Simulation summary

r²SCAN predicts that Al2IrOs in Fm-3m, No. 225 has a conventional cell volume of 214.4 Å³, a number of formula units Z of 4 and a volume per atom of 13.40 Å³.
r²SCAN gives Zn4Cd2SSe5 in Cm, No. 8 a unit cell volume (Z = 2) of 578.3 Å³ and a volume per atom of 24.10 Å³.
r²SCAN predicts that Sn2La6C in Fm-3m, No. 225 has a conventional cell volume (Z = 4) of 1081 Å³.
mBEEF gives hexagonal zirconium monoxide in P-62m, No. 189 a volume of the conventional unit cell of 76.95 Å³ and a number of formula units Z of 3.
HSE06 predicts that Ge9Si in I-4, No. 82 has a unit-cell volume of 452.7 Å³ and a number of formula units Z of 2.
PBEsol predicts that MgGeS3 in R-3, No. 148 has a unit cell volume (hexagonal axes, 30 atoms) of 564.5 Å³ and a volume per atom of 18.82 Å³.
r²SCAN gives LuNi2Cu2Al in Cmmm a cell volume of 168.7 Å³ and a number of formula units Z of 2.
PBE+U gives Mn3Ca2Sr2O9 in Imm2, No. 44 a unit cell volume (Z = 2) of 410.2 Å³.
SCAN predicts that cubic CsSnBr3 in Pm-3m has a unit-cell volume (5 atoms) of 198.0 Å³.
PBEsol gives CrBaSb2 in I4/mmm, No. 139 a unit cell volume (Z = 4) of 479.5 Å³ and a volume per atom of 29.97 Å³.
PET-OMat-S (machine-learned potential) gives ZrLa2Ba in P-6m2, No. 187 a cell volume V of 145.2 Å³ and a number of atoms in the cell of 4.
r²SCAN predicts that titanium nitride has a unit cell volume (Z = 4) of 75.82 Å³.
r²SCAN gives RuReLi2P2 in P-4m2, No. 115 a unit cell volume (Z = 1) of 91.56 Å³.
r²SCAN predicts that GaIrLa2 in P2_1/m, No. 11 has a volume of the unit cell of 210.5 Å³ and a number of atoms in the cell of 8.
PBEsol predicts that GaIn2Sb3 in I-4m2, No. 119 has a volume of the unit cell of 391.0 Å³ and a number of formula units Z of 2.
PET-OMAD-S (machine-learned potential) predicts that Ga4In2AsP3Sb2 in C2, No. 5 has a unit cell volume (Z = 2) of 596.0 Å³.